{"compound": "ordered Sn0.5Si0.5O2", "space_group": "Cmmm, orthorhombic", "system": "(010) slab, slab thickness = 9.7 Å", "method": "PBE0@PBE", "surface ionisation energy [eV]": 8.69}
{"compound": "half-Heusler LiCdSb", "system": "(110) slab", "method": "r2SCAN+rVV10", "surface ionisation energy [eV]": 4.19}
{"compound": "tin disulfide (SnS2)", "system": "Se-on-S substitution (SeS) in a sheet, on 1 of 24 sublattice sites", "method": "PBE+D3(BJ)", "ionisation energy [eV]": 6.72}
{"compound": "calcium fluoride (CaF2)", "space_group": "Fm-3m, cubic", "system": "(111) slab", "method": "r2SCAN meta-GGA", "surface ionisation energy [eV]": 8.50, "lab value": "CaF2 (Fm-3m): surface ionisation energy = 11.96 eV (printed as work function, counted from valence band top)"}
{"compound": "Ra(OH)2", "space_group": "C2, monoclinic", "system": "(101) slab", "method": "r2SCAN+rVV10", "surface ionisation energy [eV]": 4.80}
{"compound": "indium monoselenide (InSe)", "system": "nanosheet", "method": "rSCAN", "ionisation energy [eV]": 5.70}
{"compound": "gallium telluride (GaTe)", "space_group": "R3m, rhombohedral", "system": "nanosheet, number of layers: 2", "method": "SCAN", "remark": "doubtful", "surface ionisation energy [eV]": 5.07, "lab value": "GaTe (C2/m): surface ionisation energy = 4.95 eV"}
{"compound": "Ga2AlSbAs2", "space_group": "I-4m2, tetragonal", "system": "(100) slab, slab thickness = 4.1 Å", "method": "r2SCAN meta-GGA", "surface ionisation energy [eV]": 5.11}